Simulation summary

[r2SCAN meta-GGA] monoclinic RbKWO₄ [Cm]: unit-cell volume (Z = 4) = 542.4 Å³, volume per atom = 19.37 Å³
[r2SCAN meta-GGA] Ba2MgSeO6 [Fm-3m]: unit-cell volume (40 atoms) = 505.6 Å³
[vdW-DF-cx] tetragonal BaCuSeF [P4/nmm]: unit-cell volume (8 atoms) = 158.7 Å³, volume per atom = 19.84 Å³
[r2SCAN+D4] monoclinic HfTa₂Se₆ [C2/m]: unit-cell volume = 421.9 Å³, number of atoms in the cell = 18
[HSE06 hybrid DFT] orthorhombic Rb₂AuBi [Cmcm]: unit-cell volume (16 atoms) = 646.2 Å³, volume per atom = 40.39 Å³
[BEEF-vdW] orthorhombic ScNi₄Al [Cmmm]: unit-cell volume (Z = 2) = 162.6 Å³, volume per atom = 13.55 Å³
[DFT (PBEsol)] tetragonal Zr₂Ge [I4/mcm]: unit-cell volume = 233.2 Å³, number of formula units Z = 4, volume per atom = 19.43 Å³
[HSE06 hybrid DFT] monoclinic Ge₂SnSi₅ [Cm]: unit-cell volume = 378.6 Å³, number of formula units Z = 2, volume per atom = 23.67 Å³
[r2SCAN+rVV10] trigonal Ag₂TiNbS₄ [P3]: unit-cell volume (Z = 9) = 1336 Å³, volume per atom = 18.56 Å³
[vdW-DF3-opt2] orthorhombic HoTe₃ [Cmcm]: unit-cell volume = 470.4 Å³, number of formula units Z = 4, volume per atom = 29.40 Å³
[r2SCAN meta-GGA] orthorhombic CsPaB₂O₆ [Pmn2₁]: unit-cell volume = 343.4 Å³, number of atoms in the cell = 20, volume per atom = 17.17 Å³
[MACE-MPA-0 (machine-learned potential)] monoclinic Fe₂PtCu₂Ni₂ [C2/m]: unit-cell volume = 172.5 Å³, number of formula units Z = 2
[r2SCAN+D4] 3R-MoSe₂ [R3m]: unit-cell volume (hexagonal axes, Z = 3) = 187.2 Å³, volume per atom = 20.80 Å³
[DFT (PBEsol)] cubic CsGeI₃: unit-cell volume = 198.8 Å³, number of atoms in the cell = 5
[r2SCAN meta-GGA] monoclinic MnRuP₄ [P2/m]: unit-cell volume (6 atoms) = 84.03 Å³
[r2SCAN meta-GGA] orthorhombic Mn₄Si [Immm]: unit-cell volume = 133.1 Å³, number of atoms in the cell = 10